DFT results

The (110) surface of YScInAl (F-43m) (7.5 Å film) was studied in r²SCAN, where its surface energy γ equals 1.10 J/m². The (100) surface of Ba2InSn (P21/m) (ending in Sn over Ba) was studied in r²SCAN, where its surface energy γ equals 0.62 J/m². Within LDA, a (001) slab of Bi3GaO6 (P2_1/c) (film thickness 12.2 Å) (remark: doubtful: it includes the strain energy of another functional's geometry) is found to have a surface energy γ of 1.12 J/m². A (101) slab of HfTa2Fe2CuInSb2 (Imm2) (spin-restricted) was studied in r²SCAN (remark: may be polar), where its surface energy γ equals 1.92 J/m². Within r²SCAN, a (10-11) slab of Ba3Au2 (R-3) (BaAu termination above Ba) is found to have a surface energy γ of 0.38 J/m². A (100) slab of tetragonal double perovskite Sr2ZnWO6 (film thickness 11.1 Å) was studied in PBEsol, where its surface energy γ equals 1.10 J/m². Within r²SCAN, the (100) surface of Ba2LaGaTe3Se2 (Ima2) (remark: perhaps lowered by a distortion) is found to have a surface energy γ of 0.43 J/m². A (010) slab of InAlOTe2 (Cm) was studied in r²SCAN+rVV10, where its surface energy γ equals 0.42 J/m². Within MACE-MPA-0 (machine-learned potential), a (100) slab of CaCuAl (I4/mmm) (film thickness 6.5 Å) is found to have a surface energy γ of 0.83 J/m². Within r²SCAN, the (11-26) surface of MgZr2NbO3N3 (R3) is found to have a surface energy γ of 1.67 J/m². Within PBEsol+U, a (110) slab of TiGeO4 (C2/m) (film thickness 7.0 Å) (remark: doubtful: it includes the strain energy of another functional's geometry) is found to have a surface energy γ of 0.75 J/m². A (312) slab of Nb6IrSi (Pm-3) was studied in r²SCAN, where its surface energy γ equals 2.49 J/m². A (0001) slab of Cs2NaCoPd3Te6 (R-3m) (spin-restricted) was studied in r²SCAN, where its surface energy γ equals 0.23 J/m². Within r²SCAN, a (100) slab of gamma′-Fe3PtN is found to have a surface energy γ of 1.78 J/m². Within r²SCAN+U, a (210) slab of MnSi2O6 (P4_2/mnm) (remark: may be polar) is found to have a surface energy γ of 1.43 J/m². Within r²SCAN, a (11-20) slab of Tb3WO6(BO3) (P6_3) (Tb termination above TbO2) is found to have a surface energy γ of 1.12 J/m². A (133) slab of La2Cu4Zn5 (Fmmm) was studied in r²SCAN, where its surface energy γ equals 1.20 J/m². Within r²SCAN, the (210) surface of BaCrO4 (Pnma) (ending in O over O and BaCrO2) is found to have a surface energy γ of 0.37 J/m². Within r²SCAN+U, a (11-20) slab of Mg3MoO6 (R-3) is found to have a surface energy γ of 1.04 J/m². Within r²SCAN, a (11-21) slab of Cu2Ga (P-62m) is found to have a surface energy γ of 1.07 J/m². Within r²SCAN, a (310) slab of quadruple perovskite CaPd3V4O12 is found to have a surface energy γ of 0.84 J/m². A (111) slab of RhNbO4 (Pbcn) was studied in r²SCAN, where its surface energy γ equals 1.35 J/m². Within PBEsol, a (110) slab of BaPdZnSb2 (P4/nmm) (film thickness 4.8 Å) is found to have a surface energy γ of 0.71 J/m². A (10-12) slab of λ-WFe2 was studied in r²SCAN, where its surface energy γ equals 2.91 J/m².